- monoclinic Ru3Se5F2 in P21: r²SCAN+rVV10 unit cell volume 1400 Å³, number of atoms in the cell 80
- rhombohedral OsLa2Se in R-3m: r²SCAN cell volume V (hexagonal axes, 12 atoms) 334.8 Å³
- BaFe2O3 in Imm2: r²SCAN+U cell volume 163.4 Å³, number of formula units Z 2
- tetragonal AgNaSe in P4/nmm: r²SCAN unit cell volume (Z = 2) 130.1 Å³
- Ta2Nb6Co in Immm: PET-OMat-S (machine-learned potential) unit-cell volume (18 atoms) 314.1 Å³
- trigonal Sn4Ir5I2 in P-3m1: r²SCAN unit cell volume 250.7 Å³, number of atoms in the cell 11
- TlAg2AuTe2 in C2/m: r²SCAN+rVV10 volume of the conventional unit cell (Z = 4) 618.0 Å³
- orthorhombic CeBiO6I in Pca21: r²SCAN+D4 volume of the unit cell 510.1 Å³, number of atoms in the cell 36
- rhombohedral GaGeBi in R-3m: HSE conventional cell volume (hexagonal axes) 522.1 Å³, number of atoms in the cell 18, volume per atom 29.01 Å³
- Al9Si2O16(BO3) in Cm: r²SCAN cell volume V (Z = 2) 654.1 Å³, volume per atom 10.55 Å³
- tetragonal PdHf2Sb3 in P-4m2: r²SCAN+SOC unit-cell volume 132.6 Å³, number of atoms in the cell 6
- orthorhombic AlCu2YSr2O7 in Ima2: r²SCAN unit-cell volume (52 atoms) 662.5 Å³
- orthorhombic Ni6VTa in Cmmm: HISS conventional cell volume 179.3 Å³, number of formula units Z 2
- tetragonal Al4Co5Ge in P4/mmm: BEEF-vdW cell volume 118.0 Å³, number of atoms in the cell 10
- AgAlPt3O8 in R3m: MACE-MPA-0+D3(BJ) (machine-learned potential) unit cell volume (hexagonal axes, Z = 3) 461.4 Å³, volume per atom 11.83 Å³
- trigonal AlGa5As4N2 in P3m1: r²SCAN unit cell volume 224.7 Å³, number of atoms in the cell 12, volume per atom 18.72 Å³
- tetragonal Sn2PbTeSe2 in I4/mmm: MACE-MPA-0 (machine-learned potential) unit-cell volume (Z = 2) 366.4 Å³
- orthorhombic CuBaF4 in Cmcm: HSE conventional cell volume 350.4 Å³, number of atoms in the cell 24, volume per atom 14.60 Å³
- hexagonal tantalum nitride (TaN) in P63/mmc: MACE-MPA-0 (machine-learned potential) cell volume V 43.42 Å³, number of formula units Z 2
- rhombohedral Ga7NP6 in R3m: r²SCAN unit cell volume (hexagonal axes, Z = 3) 796.3 Å³, volume per atom 18.96 Å³
- Mg2BeN2 in Ibam: r²SCAN volume of the unit cell 182.8 Å³, number of atoms in the cell 20
- VPtGe in P21/m: PET-OMat-S (machine-learned potential) unit cell volume (6 atoms) 88.99 Å³
- InAl4NAs4 in Imm2: r²SCAN volume of the unit cell 410.3 Å³, number of formula units Z 2, volume per atom 20.52 Å³
- orthorhombic Pt3Mn2Ti in Cmmm: SevenNet-0 (machine-learned potential) (remark: not the ground state; doubtful: it relaxed to a cell whose proportions differ from the given one's by over 8%) volume of the conventional unit cell (Z = 4) 371.9 Å³, volume per atom 15.49 Å³